{"formula": "monoclinic Bi4Se4I3Br", "sg": "Cm", "xc": "rVV10", "conventional cell volume [Å³]": 848.3, "number of formula units Z": 2}
{"formula": "orthorhombic BaCu2O3", "sg": "Cmmm", "xc": "DFT-HSE06", "conventional cell volume (Z = 2) [Å³]": 179.7, "volume per atom [Å³]": 14.97}
{"formula": "cubic spinel ZnAl2S4", "xc": "DFT (LDA)", "conventional cell volume [Å³]": 968.8, "number of atoms in the cell": 56}
{"formula": "tetragonal La2NbIr4Ge3", "sg": "P-4m2", "xc": "DFT-r2SCAN", "conventional cell volume (10 atoms) [Å³]": 190.6, "volume per atom [Å³]": 19.06}